PBEsol run on InPdU (space group P-62m, hexagonal), nickel dopant on a palladium site (next to 6 In and 3 U), doped with 16.7% nickel finished: density of states within about 0.4 eV of the Fermi level = 2.236 states/eV per atom, spin polarisation near the Fermi level = 73.25 %, net spin moment of the cell = 13.82 μB, largest spin moment on one atom = 2.029 μB